First-principles data

At the PBEsol level, PtNi3Ge2 in P4mm shows a unit-cell volume of 76.73 Å³, a number of formula units Z of 1 and a volume per atom of 12.79 Å³.
At the WC level, rhombohedral zinc telluride (ZnTe) in #160 shows a unit-cell volume (hexagonal axes, 6 atoms) of 173.8 Å³ and a volume per atom of 28.97 Å³.